Calculated properties

Ti4S4Se3Te [No. 156], on the lattice of Hf4S4Se3Te by r²SCAN+rVV10 => calculated band gap 0.00 eV
Ba2LaRuO6 (barium lanthanum ruthenium oxide) [No. 2] by GGA-PBEsol (remark: not the ground state) => lowest optical phonon at the zone centre (negative if imaginary) 52.95 cm⁻¹
Ca6AgZn5 [Cmmm] by r²SCAN => formation energy -0.23 eV per atom
Ni-Pt-Cu compound Ni4PtCu4 [No. 139] by r²SCAN => mean Bader basin volume (Ni) 10.8 Å³, mean Bader basin volume (Pt) 16.7 Å³, mean Bader basin volume (Cu) 10.8 Å³
CsRbCu2F6 (cesium rubidium copper fluoride) [No. 97], at 2 GPa by r²SCAN => density 5.249 g/cm³, change in volume -5.054 %
Fe6Co4NiPt [C2/m] by GGA-PBEsol => formation energy 0.01 eV per atom
PdAgZnAl [F-43m], on the lattice of PdAgZnIn by HSE => calculated band gap 0.00 eV
Sr-Au-Ga compound Sr3Au4Ga4 [No. 71] by r²SCAN => states at the Fermi level 0.51 per eV per atom
Ga2SiTe [No. 122] by HSE => calculated least direct gap 1.57 eV, calculated band gap with spin-orbit coupling 1.29 eV
BeB9O13(OH)3 [P1], (210) surface by r²SCAN => surface energy 0.63 J/m²
Fe2CoB2 (iron cobalt boride) [No. 127] by r²SCAN => absorption of a small sphere in water (400 to 700 nm) 14 μm²/μm³, absorption of a small sphere in water (700 to 1350 nm) 5.5 μm²/μm³
MnGe3Br8 [No. 166] by r²SCAN + SOC => magnetic anisotropy constant 0.0043 MJ/m³, magnetic anisotropy energy 0.0093 meV per magnetic atom
Ni-V-Ga compound Ni2VGa [No. 123] by r²SCAN => interband ε2 (0.5 eV) 49, interband ε2 (0.75 eV) 38, interband ε2 (1 eV) 30, interband ε2 (1.25 eV) 32, interband ε2 (1.5 eV) 25, interband ε2 (2 eV) 21
NaAu(IO3)4 [No. 1], Na_{Au} by r²SCAN with HSE06 band edges (remark: further charges may be stable) => zero phonon line (electron capture at charge -1) 1.81 eV, relaxation energy (electron capture at charge -1) 1.56 eV, mean phonon energy (electron capture at charge -1) 56 meV, classical barrier to nonradiative capture (electron capture at charge -1) 0.01 eV
KCdMnCl6 (potassium cadmium manganese chloride) [No. 15] by HSE => sizes of the largest moments within atomic spheres (Mn) 3.76 μB
Sc8AlInBi2N4 [No. 44], +3% biaxial strain in the (001) plane, other dimensions held by HSE => density of states within about 0.4 eV of the Fermi level 0.412 states/eV per atom
Ca2MgNi3Ge4 (calcium magnesium nickel germanide) [No. 115] by r²SCAN => absorption of a small sphere in water (400 to 700 nm) 27 μm²/μm³, absorption of a small sphere in water (700 to 1350 nm) 6.1 μm²/μm³
Ti4MoC4 (titanium molybdenum carbide) [No. 87], (110) face, terminated by half a layer of Mo over TiC by r²SCAN => tensile surface stress averaged over directions 1.0 N/m
Ba2MnScTe5 (barium manganese scandium telluride) [No. 36] by r²SCAN+rVV10 => rms displacement at 298 K (Sc, a) 0.108 Å, rms displacement at 298 K (Sc, b) 0.129 Å, rms displacement at 298 K (Sc, c) 0.120 Å, rms displacement at 298 K (Te, a) 0.117 Å, rms displacement at 298 K (Te, b) 0.132 Å, rms displacement at 298 K (Te, c) 0.138 Å
Mg-Ni-Sn compound MgNi2Sn2 [No. 164], spin-orbit: if heavy by the bands' velocities (r²SCAN, with PBEsol's spin-orbit correction) => plasma energy in r2SCAN, with any correction for spin-orbit coupling 4.50 eV
BeZnSn2As4 (beryllium zinc tin arsenide) [No. 121], electrons as charge carriers by HSE06 + SOC => highest power factor over relaxation time (with a coefficient of at least 100 microvolt per K, 300 K) 3.4 ×10¹⁰ W/(m K² s), highest power factor over relaxation time (with a coefficient of at least 100 microvolt per K, 600 K) 13 ×10¹⁰ W/(m K² s), highest power factor over relaxation time (with a coefficient of at least 100 microvolt per K, 900 K) 31 ×10¹⁰ W/(m K² s)
Rb2UO2I4 [No. 12] by r²SCAN shifted to the HSE06 gap + SOC => refractive index at long wavelengths 1.91, electronic permittivity 3.66, refractive index at 589 nm 2.09, birefringence at long wavelengths 0.199, birefringence at 589 nm 0.419, onset of direct absorption at 1 per μm 2.27 eV
Ag2SnTiTe4 (silver tin titanium telluride) [No. 42] by vdW-DF3-opt2 (remark: doubtful: it includes the strain energy of another functional's geometry) => formation energy -0.20 eV per atom
CsCu6O8 (cesium copper oxide) [No. 47] by r²SCAN => bulk modulus 62 GPa